Calculations on monoclinic AuTeCl (P21/m) with DFT-HSE06 yield a computed band gap of 1.67 eV.